Simulation summary

BaFe₂P₄ (space group I4/mmm) was studied in DFT-r2SCAN (remark: the magnetic order is undecided), where its net magnetization equals 0.00 μB/atom.
GdSBr (space group R-3m) was studied in r2SCAN+rVV10, where its net magnetization equals 0.00 μB/atom.
L21 Ni₂ZrSn was studied in DFT-PBE, where its theoretical density equals 8.63 g/cm^3, its decomposition energy (negative if stable) equals 51 meV atom⁻¹, its crystal binding energy relative to isolated atoms equals 5.22 eV/atom and its N(E_F) equals 0.55 per eV per atom. Measurements on Ni2ZrSn (Fm-3m) find a density of 8.82 g/cm³ (MnCu2Al type (Heusler), X-ray density, X-ray powder diffraction).
Sc3CS2 (space group R-3m) was studied in DFT-r2SCAN, where its net magnetization equals 0.00 μB/atom.
NaCd₂Bi₂ (space group P3̄m1) was studied in DFT-r2SCAN, where its volume equals 31.0 Å3/atom.
AuAgTe4 (space group P2/c) was studied in PBE+D3(BJ), where its calculated energy gap between occupied and unoccupied states equals 0.000 eV.
Within PET-OMAD-S (machine-learned potential), Li₄SnO₄ (space group I4/m) is found to have a frequency of the lowest Γ-point optical mode (negative values denote imaginary frequencies) of 113.5 cm^-1.
Lu₂CdTe₄ (space group Fd3̄m) was studied in r2SCAN+rVV10, where its decomposition energy (negative if stable) equals 10 meV atom⁻¹.
Within DFT-r2SCAN, Nb2ReAu2 (space group I4/mmm) is found to have a net magnetization of 0.00 μB/atom.
Within DFT-r2SCAN, Li₃Sc(BO₃)₂ (space group C2) is found to have an E_f of -2.76 eV/atom.
Within DFT-r2SCAN, β-NiZn (space group Pm-3m) is found to have an E_f of -0.24 eV/atom.
Within DFT-PBE, a neutral Ga vacancy (4-fold site) in inverse spinel MgGa2O4 (space group Imma) (28-atom cell) is found to have a total spin magnetic moment of the cell of 3 μB and a largest on-site spin moment of 0.543 μB.